First-principles data

monoclinic La2CoGeO6 (P2_1/c)
functional: r2SCAN+U
S_vib at 50 K: 14 J/(mol K)
S_vib at 100 K: 54 J/(mol K)
S_vib at 200 K: 141 J/(mol K)
S_vib at 298 K: 215 J/(mol K)
S_vib at 600 K: 369 J/(mol K)
S_vib at 1000 K: 492 J/(mol K)

orthorhombic PtNiCu3 (Imm2), (010)-oriented surface, 3.5 Å film
functional: PBEsol+DMFT
γ_el: 29.155 mJ/(mol K²)

hexagonal Ti2Ge (P-62m)
functional: r2SCAN+DMFT at 600 K with a fixed double counting
magnetic-ion share of the DMFT DOS at the gap edge where that share is smaller (0 if gapless or if a wide band sets the gap): 0.00 %
electronic heat capacity coefficient by DMFT: 4.47 mJ/(mol K²)

trigonal Rb3AgNi2Cl9 (P-3m1)
functional: r2SCAN+U
energy above the ground-state hull: 52 meV atom⁻¹
electronic DOS g(E_F): 0.12 per eV per atom
Sommerfeld parameter γ from the bare DOS at E_F: 4.1 mJ/(mol K²)
density: 3.66 g/cc

orthorhombic CaFe2Ga3 (Cmcm)
functional: DFT-r2SCAN
energy above the ground-state hull: 100 meV atom⁻¹
cohesive energy per atom: 3.59 eV/atom
electronic DOS g(E_F): 0.51 per eV per atom
Sommerfeld parameter γ from the bare DOS at E_F: 7.26 mJ/(mol K²)
density: 5.76 g/cc

MoNi3Pt (P-1)
functional: DFT-r2SCAN
energy above the ground-state hull: 104 meV atom⁻¹
cohesive energy per atom: 5.10 eV/atom
electronic DOS g(E_F): 1.08 per eV per atom
Sommerfeld parameter γ from the bare DOS at E_F: 12.70 mJ/(mol K²)
density: 12.43 g/cc
formation energy with SOC: -0.050 eV/atom

amorphous Ni70W30
functional: DFT-r2SCAN
remark: a learned potential made the glass; some cells are partly ordered
electronic DOS g(E_F): 0.87 per eV per atom
bare Sommerfeld coefficient: 2.5 ×10⁻⁴ k_B/K per atom

rhombohedral Ba8SrSb6 (R-3)
functional: r2SCAN+rVV10
S_vib at 50 K: 172 J/(mol K)
S_vib at 100 K: 376 J/(mol K)
S_vib at 200 K: 620 J/(mol K)
S_vib at 298 K: 766 J/(mol K)
S_vib at 600 K: 1026 J/(mol K)
S_vib at 1000 K: 1216 J/(mol K)

hexagonal TiCo7 (P-6m2), +1.5% biaxial strain in the (0001) plane
functional: PBEsol+DMFT
γ_el: 58.848 mJ/(mol K²)

orthorhombic RhPd14Ga (Amm2)
functional: DFT-r2SCAN
energy above the ground-state hull: 41 meV atom⁻¹
cohesive energy per atom: 4.20 eV/atom
electronic DOS g(E_F): 1.15 per eV per atom
Sommerfeld parameter γ from the bare DOS at E_F: 43.5 mJ/(mol K²)
density: 11.63 g/cc

monoclinic Nb2Se5 (C2/m)
functional: PBEsol+DMFT
γ_el: 3.752 mJ/(mol K²)

orthorhombic WPd2 (Immm), +1% biaxial strain in the (001) plane
functional: PBEsol+DMFT
γ_el: 4.053 mJ/(mol K²)

hexagonal Ag6SnBi (P-6m2)
functional: DFT-r2SCAN
energy above the ground-state hull: 57 meV atom⁻¹
cohesive energy per atom: 2.79 eV/atom
electronic DOS g(E_F): 0.31 per eV per atom
Sommerfeld parameter γ from the bare DOS at E_F: 5.84 mJ/(mol K²)
density: 10.26 g/cc
formation energy with SOC: 0.069 eV/atom

orthorhombic CaLa3Zn3 (Cmmm)
functional: DFT-r2SCAN
energy above the ground-state hull: 63 meV atom⁻¹
cohesive energy per atom: 2.84 eV/atom
electronic DOS g(E_F): 0.74 per eV per atom
Sommerfeld parameter γ from the bare DOS at E_F: 12.18 mJ/(mol K²)
density: 5.51 g/cc

orthorhombic SrZn2Ga (Amm2)
functional: DFT-r2SCAN
energy above the ground-state hull: 74 meV atom⁻¹
cohesive energy per atom: 2.21 eV/atom
electronic DOS g(E_F): 0.37 per eV per atom
Sommerfeld parameter γ from the bare DOS at E_F: 3.44 mJ/(mol K²)
density: 5.49 g/cc

tetragonal SrFe2P2 (I4/mmm)
functional: DFT-r2SCAN
energy above the ground-state hull: 0.0 meV atom⁻¹
cohesive energy per atom: 4.37 eV/atom
electronic DOS g(E_F): 0.14 per eV per atom
Sommerfeld parameter γ from the bare DOS at E_F: 1.65 mJ/(mol K²)
density: 4.89 g/cc
expt.: Sommerfeld coefficient = 11.6 mJ/(mol K²) (heat capacity)

V2SnC MAX phase
functional: DFT-r2SCAN
energy above the ground-state hull: 44 meV atom⁻¹
cohesive energy per atom: 5.44 eV/atom
electronic DOS g(E_F): 0.56 per eV per atom
Sommerfeld parameter γ from the bare DOS at E_F: 5.24 mJ/(mol K²)
density: 7.14 g/cc
formation energy with SOC: -0.385 eV/atom

monoclinic Y2WMoSi2C (Cm)
functional: DFT-r2SCAN
energy above the ground-state hull: 0.0 meV atom⁻¹
cohesive energy per atom: 6.18 eV/atom
electronic DOS g(E_F): 0.25 per eV per atom
Sommerfeld parameter γ from the bare DOS at E_F: 4.13 mJ/(mol K²)
density: 7.10 g/cc
formation energy with SOC: -0.632 eV/atom

tetragonal Cs2TlF4 (I4/mmm)
functional: DFT-r2SCAN
energy above the ground-state hull: 73 meV atom⁻¹
cohesive energy per atom: 3.49 eV/atom
electronic DOS g(E_F): 0.16 per eV per atom
Sommerfeld parameter γ from the bare DOS at E_F: 2.66 mJ/(mol K²)
density: 5.53 g/cc
formation energy with SOC: -2.477 eV/atom

monoclinic ScPt2Si2 (C2/m)
functional: DFT-r2SCAN
energy above the ground-state hull: 58 meV atom⁻¹
cohesive energy per atom: 5.94 eV/atom
electronic DOS g(E_F): 0.31 per eV per atom
Sommerfeld parameter γ from the bare DOS at E_F: 3.65 mJ/(mol K²)
density: 9.89 g/cc
formation energy with SOC: -0.979 eV/atom

tetragonal CsZnIn2As3 (P4_2/mmc)
functional: r2SCAN+rVV10, harmonic
r2SCAN ratio of the top to the bottom of the first phonon gap (1 if gapless): 1
zero-point energy (r2SCAN): 23.4 meV atom⁻¹
r2SCAN vibrational entropy at 298 K: 299.6 J/(mol K)

tetragonal Sc3Ir5B2 (P4/mbm)
functional: DFT-r2SCAN
energy above the ground-state hull: 0.0 meV atom⁻¹
cohesive energy per atom: 6.97 eV/atom
electronic DOS g(E_F): 0.14 per eV per atom
Sommerfeld parameter γ from the bare DOS at E_F: 3.3 mJ/(mol K²)
density: 13.29 g/cc
formation energy with SOC: -0.942 eV/atom

monoclinic HfV2Se6 (C2/m), on the lattice of HfPt2Se6
functional: PBEsol+DMFT
γ_el: 79.254 mJ/(mol K²)

orthorhombic MoCr2Si (Ama2)
functional: DFT-r2SCAN
energy above the ground-state hull: 64 meV atom⁻¹
cohesive energy per atom: 4.49 eV/atom
electronic DOS g(E_F): 0.52 per eV per atom
Sommerfeld parameter γ from the bare DOS at E_F: 4.88 mJ/(mol K²)
density: 7.44 g/cc

orthorhombic TiTa3Co2 (Fmm2)
functional: DFT-r2SCAN
energy above the ground-state hull: 59 meV atom⁻¹
cohesive energy per atom: 6.50 eV/atom
electronic DOS g(E_F): 0.82 per eV per atom
Sommerfeld parameter γ from the bare DOS at E_F: 11.64 mJ/(mol K²)
density: 13 g/cc
formation energy with SOC: -0.179 eV/atom

tetragonal Ti2CrCo (P4/mmm)
functional: DFT-r2SCAN
energy above the ground-state hull: 73 meV atom⁻¹
cohesive energy per atom: 4.53 eV/atom
electronic DOS g(E_F): 0.86 per eV per atom
Sommerfeld parameter γ from the bare DOS at E_F: 8.08 mJ/(mol K²)
density: 6.28 g/cc

hexagonal Sr2Mg12Pd7 (P-6)
functional: DFT-r2SCAN
energy above the ground-state hull: 21 meV atom⁻¹
cohesive energy per atom: 3.03 eV/atom
electronic DOS g(E_F): 0.32 per eV per atom
Sommerfeld parameter γ from the bare DOS at E_F: 16.0 mJ/(mol K²)
density: 4.68 g/cc

orthorhombic Mn3Co5 (Pmm2)
functional: PBEsol+DMFT
γ_el: 42.976 mJ/(mol K²)

orthorhombic copper diselenide (CuSe2)
functional: PBEsol+DMFT
γ_el: 3.267 mJ/(mol K²)

tetragonal LaNiRhGaP (P4/nmm)
functional: DFT-r2SCAN
energy above the ground-state hull: 74 meV atom⁻¹
cohesive energy per atom: 5.03 eV/atom
electronic DOS g(E_F): 0.78 per eV per atom
Sommerfeld parameter γ from the bare DOS at E_F: 9.15 mJ/(mol K²)
density: 7.83 g/cc

CuSn alloyed with Pb at 2 of 10 Sn positions
functional: DFT-r2SCAN
excess volume relative to the pure elements: -4.25 %
Δ_fH: -0.00859 eV/atom
energy relative to competing phases: 0.033 eV/atom

tetragonal AgBiF4 (P4/mmm)
functional: DFT-PBEsol
constant-pressure heat capacity at 300 K: 145.02 J/(mol K)
entropy at 298.15 K: 200.22 J/(mol K)
directionally averaged long-wavelength refractive index: 1.856